First-principles data

We ran SevenNet-0 (machine-learned potential) on CaNi3 (space group R-3m, no. 166) and found that its lowest optical phonon at the zone centre (negative if imaginary) is 106.3 cm⁻¹. We ran DFT-HSE06 on V5Pd (space group Cmmm, no. 65) and found that its lowest optical phonon at the zone centre (negative if imaginary) is 150.4 cm⁻¹.